* P42/mnm MgF2(110) on P4/mmm TiAl(001): r2SCAN+rVV10 (remark: an idealized interface; this method failed its lab check) inverse interface capacitance with relaxed ions -2.4 m²/F, added equivalent oxide thickness with relaxed ions -0.8 Å
* MgAl2O4(110)/Mo(110) interface: r2SCAN+rVV10 (remark: an idealized interface; this method failed its lab check) inverse interface capacitance with relaxed ions -1.3 m²/F, added equivalent oxide thickness with relaxed ions -0.5 Å
* cubic LaAlO3(110)/NiSi2(110) interface: r2SCAN+rVV10 (remark: an idealized interface; this method failed its lab check) inverse interface capacitance with relaxed ions 0.0 m²/F, added equivalent oxide thickness with relaxed ions 0.0 Å
* Si2CN4(100)/Ir(111) interface: r2SCAN+rVV10 (remark: an idealized interface; this method failed its lab check) inverse interface capacitance with relaxed ions -1.7 m²/F, added equivalent oxide thickness with relaxed ions -0.6 Å
* I41/amd HfSiO4(110) on Pm-3m RuAl(100): r2SCAN+rVV10 (remark: an idealized interface; this method failed its lab check) inverse interface capacitance with relaxed ions 0.4 m²/F, added equivalent oxide thickness with relaxed ions 0.2 Å
* rhombohedral LaAlO3(10-14) (distorted by relaxation)/bcc W(110) interface: r2SCAN+rVV10 (remark: an idealized interface; this method failed its lab check) inverse interface capacitance with relaxed ions 0.8 m²/F, added equivalent oxide thickness with relaxed ions 0.3 Å